Computed values

DFT (r2SCAN) predicts that SnNi$_3$ (space group Pmmn, orthorhombic) has a volume of the conventional unit cell (8 atoms) of 100.2 Å³.